First-principles data

Within PBEsol+DMFT, manganese disilicide (MnSi<sub>2</sub>) (space group I4/mmm, tetragonal) is found to have an electronic heat capacity coefficient γ of 30.63 mJ/(mol K²).
Within PBEsol+DMFT, WRh<sub>2</sub>Al<sub>3</sub> (space group P4/mmm, tetragonal) is found to have an electronic heat capacity coefficient γ of 8.400 mJ/(mol K²).
RhPt<sub>3</sub> (space group P4/mmm, tetragonal) was studied in DFT-r2SCAN, where its energy above hull equals 0.0 meV/atom, its cohesive energy equals 5.65 eV/atom, its states at Fermi level equals 1.19 per eV per atom, its unenhanced Sommerfeld coefficient equals 11.24 mJ/(mol K²), its density equals 19.05 g/cm³ and its formation energy with spin-orbit coupling equals -0.025 eV/atom.
MoCu(110) surface (space group P4/mmm, tetragonal) (3.6 Å slab) was studied in PBEsol+DMFT, where its electronic heat capacity coefficient γ equals 3.424 mJ/(mol K²).
Within r²SCAN+rVV10, La4AgSe2S (space group P2/m) is found to have an energy above hull of 67 meV/atom, a cohesive energy of 5.32 eV/atom, a states at Fermi level of 0.76 per eV per atom, an unenhanced Sommerfeld coefficient of 14.32 mJ/(mol K²) and a density of 6.32 g/cm³.
Within DFT-r2SCAN, Hf<sub>4</sub>GeN<sub>2</sub> (space group Cmcm, orthorhombic) is found to have an energy above hull of 90 meV/atom, a cohesive energy of 6.88 eV/atom, a states at Fermi level of 0.37 per eV per atom, an unenhanced Sommerfeld coefficient of 6.16 mJ/(mol K²), a density of 12.98 g/cm³ and a formation energy with spin-orbit coupling of -1.329 eV/atom.
Within DFT-r2SCAN, WFe5Pt6 (space group Cmmm) is found to have an energy above hull of 27 meV/atom, a cohesive energy of 5.75 eV/atom, a states at Fermi level of 0.54 per eV per atom, an unenhanced Sommerfeld coefficient of 15.2 mJ/(mol K²), a density of 16.01 g/cm³ and a formation energy with spin-orbit coupling of -0.288 eV/atom.
Cs<sub>2</sub>BeSe<sub>2</sub> (space group Cmmm, orthorhombic) was studied in r²SCAN+rVV10, where its isochoric heat capacity (50 K) equals 74.5 J/(mol K), its isochoric heat capacity (100 K) equals 94.5 J/(mol K), its isochoric heat capacity (200 K) equals 109.0 J/(mol K), its isochoric heat capacity (298 K) equals 114.5 J/(mol K), its isochoric heat capacity (600 K) equals 121.0 J/(mol K) and its isochoric heat capacity (1000 K) equals 123.0 J/(mol K).
SnFeSr2O6 (space group Fm-3m) was studied in r²SCAN+U, where its energy above hull equals 61 meV/atom, its states at Fermi level equals 0.15 per eV per atom, its unenhanced Sommerfeld coefficient equals 3.5 mJ/(mol K²), its density equals 5.95 g/cm³ and its formation energy with spin-orbit coupling equals -2.341 eV/atom.
Within DFT-r2SCAN, BaAgZn<sub>2</sub> (space group Cmcm, orthorhombic) is found to have an energy above hull of 74 meV/atom, a cohesive energy of 2.16 eV/atom, a states at Fermi level of 0.50 per eV per atom, an unenhanced Sommerfeld coefficient of 4.68 mJ/(mol K²) and a density of 6.22 g/cm³.
ordered AcTe<sub>0.5</sub>Se<sub>0.5</sub> (space group R-3m, rhombohedral) was studied in r²SCAN+rVV10, harmonic, where its ratio of the lowest phonon gap's upper edge to its lower (1 if there is no gap) by r2SCAN equals 1.28, its zero-point energy by r2SCAN equals 18.6 meV per atom and its vibrational entropy at 298 K by r2SCAN equals 92.4 J/(mol K).
Within PBEsol+DMFT, Ti2TaSi2 (space group P4/mbm) is found to have an electronic heat capacity coefficient γ of 5.965 mJ/(mol K²).